crystal; space group; method; result
CsSeO4; I41/amd; GGA-PBEsol; "unit-cell volume 476.5 Å³; number of formula units Z 4"
lithium tantalate; No. 62; HSE; "unit-cell volume 207.0 Å³; number of atoms in the cell 20; volume per atom 10.35 Å³"